With DFT (r2SCAN), we obtain for hexagonal Ti6Sn5 (space group P63/mmc, no. 194) a Ti-3d N(EF) per eV per Ti atom of 0.99, a Sn-5s N(EF) per eV per Sn atom of 0.008 and a Sn-5p N(EF) per eV per Sn atom of 0.16.
With DFT (r2SCAN), we obtain for tetragonal Ir2FeGa (space group P4/mmm, no. 123) an occupation n_5d per Ir atom of 8.1, a band center ε_5d − EF of occupied Ir states of -3.60 eV, an occupation n_3d per Fe atom of 6.4, a band center ε_3d − EF of occupied Fe states of -4.17 eV, an occupation n_4s per Ga atom of 1.1 and a band center ε_4s − EF of occupied Ga states of -8.59 eV.
Calculations on the (001) surface of MgYRh (space group Pnma) (12.7 Å film) with hybrid DFT (HSE06) yield a density of states within about 0.2 eV of the Fermi energy of 0.449 states/eV per atom.
Calculations on Rb3LaY2Te6 (space group C2/m) with r2SCAN+rVV10 yield a volume of 38.0 Å^3/atom.
Calculations on a native F interstitial in hexagonal RbMgF3 (space group P63/mmc, no. 194) with r2SCAN with HSE06 band edges yield an unpaired-electron count n_unp at a net charge of +1 of 0.00, an unpaired-electron count n_unp at a net charge of 0 of 1 and an unpaired-electron count n_unp at a net charge of -1 of 0.00.
Calculations on Y2CoNi3Si4 (space group P-4m2) with DFT (r2SCAN) yield an occupation n_4d per Y atom of 2.3, a band center ε_4d − EF of occupied Y states of -2.94 eV, an occupation n_3d per Co atom of 7.9, a band center ε_3d − EF of occupied Co states of -2.12 eV, an occupation n_3d per Ni atom of 8.9 and a band center ε_3d − EF of occupied Ni states of -2.52 eV.
With r2SCAN with HSE06 band edges, we obtain for a missing Zn atom in monoclinic Cu2ZnSiTe3S (space group Cm, no. 8) (under the most favorable growth conditions for the defect) (remark: further charges may be stable) a defect formation enthalpy with the Fermi energy at midgap of 0.28 eV.
With r2SCAN+rVV10 with HSE06 band edges, we obtain for the AlB2-type YSi2(11-20)/SnSe(100) [Pnma] interface (remark: this method failed a lab check: a barrier's change between two metals on one substrate) an Ec − EF at the interface of 0.181 eV and an EF − Ev at the interface of 0.801 eV.
With DFT (r2SCAN), we obtain for cubic YAu4Sb (space group F-43m, no. 216) an electronic DOS at the Fermi energy of 0.14 per eV per atom.
Calculations on cubic ZnCo2O4 (space group Fd-3m, no. 227) (temperature: 300) with Boltzmann equation in r2SCAN+U+rVV10 yield an isotropic average of κph (300 K, r²SCAN+U including dispersion interactions) of 63.8 W/m-K, a r2SCAN+U BTE phonon thermal conductivity κph in the direction of poorest heat conduction at room temperature of 63.81 W/m-K, a lattice thermal conductivity anisotropy κ_max/κ_min at room temperature (r2SCAN+U, BTE) of 1.00, a r2SCAN+U BTE mode-averaged phonon linewidth normalized by frequency at room temperature of 0.30 % and a proportion of κ_lat due to intermode phonon tunnelling at room temperature (Boltzmann transport, r²SCAN+U) of 1.00 %.
Calculations on orthorhombic ordered Ta0.5Nb0.5N (space group Imm2, no. 44) (under biaxial strain of -1% in the (001) plane) with DFT (LDA) (remark: doubtful) yield a harmonic mean of the directional hole effective masses of 0.787 m0.
Calculations on monoclinic ordered Hf0.5Zr0.5S2 (space group C2/m, no. 12) with r2SCAN+rVV10 yield an average net Bader charge per Hf atom of 2.24 e, an average net Bader charge per Zr atom of 2.20 e and an average net Bader charge per S atom of -1.11 e.